Simulation summary

CdGeLi<sub>2</sub> (No. 225) by r2SCAN -> formation energy -0.26 eV atom⁻¹
Ba<sub>2</sub>O<sub>6</sub>ScW (No. 12) by HSE06 -> calculated minimum direct energy gap 1.11 eV
Pt<sub>5</sub>Ti<sub>3</sub> (No. 72) by r2SCAN -> DOS at E<sub>F</sub> 0.57 per eV per atom
YFe5B2 (Immm) by r2SCAN -> bulk elastic modulus 169 GPa